Computed values

CoAl(110) on Al2O3(01−12) (corundum structure) | r2SCAN+rVV10 (remark: this method failed a lab check: a work of adhesion's change between two substrates) | work of separation: 1.40 J/m² | work of adhesion (at most twice the metal's surface energy): 1.40 J/m² | contact angle: 118 degrees
scheelite-type CaZnF4 (001) deposited on rhombohedral InF3 (10-14) | r2SCAN+rVV10 | work of separation: 1.36 J/m² | shortest distance across: 2.10 Å | interface dipole: -1.79 eV
R3m MoS2(0001) on R-3c Al2O3(0001) | r2SCAN+rVV10 | work of separation: 0.47 J/m² | shortest distance across: 2.73 Å | interface dipole: -0.57 eV
Pnma CaTiO3(010) on Pm-3m SrMnO3(100) | r2SCAN+rVV10 | work of separation: 3.54 J/m² | shortest distance across: 1.85 Å | interface dipole: -3.02 eV
cubic TiN (100) deposited on cubic CsF (100) | r2SCAN+rVV10 (remark: this method failed a lab check: work of separation) | work of separation: 0.511 J/m²
tetragonal KrF2 (101) deposited on cubic CaO (100) | r2SCAN+rVV10 | work of separation: 0.796 J/m² | shortest distance across: 2.15 Å | interface dipole: 3.31 eV
TiSi2 (021) [Cmcm] deposited on orthorhombic perovskite YScO3 (100) | r2SCAN+rVV10 (remark: this method failed a lab check: work of separation) | work of separation: 1.38 J/m²
P-3m1 SiTe2(0001) on F-43m ZnS(110), fit 4 | r2SCAN+rVV10 (remark: this method failed a lab check: work of separation) | work of separation: 0.226 J/m²
orthorhombic LaAsTe (100) deposited on tetragonal SnO (001) | r2SCAN+rVV10 | work of separation: 0.452 J/m² | shortest distance across: 3.47 Å | interface dipole: -1.36 eV
Ir (001)/BaO-terminated BaSnO3 (001) interface | r2SCAN+rVV10 (remark: the interface didn't stay intact; this method failed a lab check: a work of adhesion's change between two substrates) | work of separation: 1.00 J/m² | work of adhesion (at most twice the metal's surface energy): 1.00 J/m² | contact angle: 136 degrees
marcasite-type NiSb2 (101) deposited on orthorhombic CuSe2 (101) | r2SCAN+rVV10 | work of separation: 1.12 J/m² | shortest distance across: 2.46 Å | contact potential: -0.48 eV
Pnma Ba3GeO(010) on Fd-3m Si(100) | r2SCAN+rVV10 | work of separation: 2.06 J/m² | shortest distance across: 1.66 Å | interface dipole: -2.86 eV
P63/mmc NiAs(10-10) on R-3m Bi2Se3(0001) | r2SCAN+rVV10 (remark: this method failed a lab check: work of separation) | work of separation: 0.36 J/m²
Pbcn CaNb2O6(100) on Fdd2 Au2O3(010) | r2SCAN+rVV10 | work of separation: 1.39 J/m² | shortest distance across: 2.05 Å | interface dipole: -3.21 eV
F-43m ScPtSb(110) on Fm-3m KF(100) | r2SCAN+rVV10 | work of separation: 0.630 J/m² | shortest distance across: 2.03 Å | interface dipole: 3.74 eV
P-3m1 Rb2PtC2(11-20) on I4/mmm Ca4P2O(101) | r2SCAN+rVV10 | work of separation: 0.642 J/m² | shortest distance across: 2.55 Å | interface dipole: -0.434 eV